formula  symmetry  theory  result
antifluorite Mg2Sn  Fm-3m  r²SCAN  volume of the conventional unit cell 307.4 Å³; number of atoms in the cell 12
CrRh2Pb  I4/mmm  PBEsol  volume of the conventional unit cell 123.2 Å³; number of formula units Z 2; volume per atom 15.40 Å³